First-principles data

Formula & Symmetry & Theory & Remark & Result \\
\hline
C5Mo2Si3 & Imm2, no. 44 & r²SCAN & - & cell volume V 229.5 Å³; number of atoms in the cell 20 \\
CaZr2Pd2 & I4/mmm & r2SCAN+SOC & - & unit-cell volume 231.8 Å³; number of formula units Z 2; volume per atom 23.18 Å³ \\
AlCd2O2P & Cmc21, no. 36 & r2SCAN+D3(BJ) & - & cell volume V (Z = 4) 401.2 Å³; volume per atom 16.72 Å³ \\
AsLaTe & Pnma, no. 62 & MACE-MPA-0 (machine-learned potential) & - & unit cell volume 347.7 Å³; number of formula units Z 4 \\
Cd2HgO3 & R-3m & r2SCAN+D4 & - & volume of the unit cell (hexagonal axes) 269.0 Å³; number of atoms in the cell 18 \\
CsF & P63/mmc, no. 194 & r2SCANh & - & unit cell volume (4 atoms) 106.2 Å³; volume per atom 26.56 Å³ \\
AgIn & P3m1, no. 156 & r²SCAN & - & volume of the conventional unit cell 167.6 Å³; number of formula units Z 4; volume per atom 20.95 Å³ \\
GaNb6Rh & Pm-3, no. 200 & r²SCAN & - & unit-cell volume 136.8 Å³; number of atoms in the cell 8 \\
In5Sn3 & P4/mmm & HSE & doubtful: it relaxed to a cell whose proportions differ from the given one's by over 8% & volume of the unit cell (Z = 1) 214.8 Å³ \\
BaCeO3 & Pm-3m, no. 221 & r2SCAN+rVV10 & - & conventional cell volume 86.90 Å³; number of atoms in the cell 5 \\
TiTaWAl9 & Fmm2 & RPBE & - & unit cell volume 755.3 Å³; number of atoms in the cell 48 \\
CdZnV2O7 & C2 & GGA-PBE & - & conventional cell volume (Z = 2) 298.1 Å³ \\
PtTl2 & I4/mcm, no. 140 & r²SCAN & - & unit cell volume (Z = 4) 271.1 Å³; volume per atom 22.59 Å³ \\
BiCa2LaO6 & R-3, no. 148 & SevenNet-l3i5 (machine-learned potential) & - & unit cell volume (hexagonal axes) 474.9 Å³; number of atoms in the cell 30 \\
Sb6AlP4As3 & R3m & WC & - & unit cell volume (hexagonal axes, Z = 3) 1251 Å³; volume per atom 29.80 Å³ \\
GaS3Sb & R3m, no. 160 & PET-OMAD-S+D3(BJ) (machine-learned potential) & - & unit-cell volume (hexagonal axes) 295.0 Å³; number of formula units Z 3; volume per atom 19.67 Å³ \\